DFT results

When LaAg4Cd8 (space group I4/mcm) is calculated with GGA-PBEsol, the shear modulus G is 13 GPa and the modulus of elasticity is 36 GPa.

When RbMgZnBr5 (space group C2/c, no. 15) is calculated with r2SCAN+rVV10, the average volume per atom is 30.6 Å^3/atom.

When Ba6Ga2O8(O2) (space group I4/m, no. 87) (temperature: 300) is calculated with r²SCAN, the max. principal κL (300 K, BTE, r2SCAN) is 1.54 W/(m·K), the isotope-pure κph at room temperature, averaged over directions (BTE, r2SCAN) is 1.53 W/(m·K), the four-phonon contribution to the total scattering rate of heat-carrying phonons at room temperature (BTE, r2SCAN) is 13.3 %, the thermal-conductivity-weighted median phonon mean free path at room temperature from r2SCAN BTE calculations is 6.8 nm, the r2SCAN phonon thermal conductivity in the a direction at room temperature from Boltzmann transport theory is 1.52 W/(m·K) and the b-axis lattice thermal conductivity at room temperature from the Boltzmann transport equation with r2SCAN is 1.52 W/(m·K).

We ran r2SCAN+rVV10 on Ge3As6S (space group C2/m, no. 12) and found that its ΔEf is -0.10 eV atom⁻¹.

When CaAl2SiO6 (space group C2) is calculated with r²SCAN, the distance to the convex hull is 21 meV/atom, the cohesive energy per atom is 6.39 eV atom⁻¹ and the calculated density is 3.44 g/cm³. In the lab, CaAl2SiO6 (diopside type, C2/c) shows a density of 3.435 g/cm³ (298 K, X-ray).

We ran r²SCAN on the (0001) face of YCuIn (space group P-62m, no. 189) and found that its specific surface energy is 1.34 J m⁻².

When Ag2Cu(SeO3)2 (space group C2/m, no. 12) is calculated with r2SCAN+rVV10, the K0 is 42 GPa.

When Y3Cu3Ga8 (space group Immm, no. 71) is calculated with r²SCAN, the average volume per atom is 17.3 Å^3/atom.